According to r2SCAN+U ΔSCF, scaled to measurement, Ca<sub>3</sub>Li<sub>8</sub>N<sub>12</sub>Si<sub>4</sub>Sr<sub>3</sub> (space group P1, triclinic) has an estimated E<sub>abs</sub> (Ce³⁺, lowest 4f→5d) of 1.78 eV.
At the r2SCAN+U ΔSCF, scaled to measurement level, Ba<sub>4</sub>H<sub>6</sub>Lu<sub>3</sub>NaO<sub>6</sub> (space group R-3c, rhombohedral) shows an estimated E<sub>abs</sub> (Ce³⁺, lowest 4f→5d) of 1.91 eV.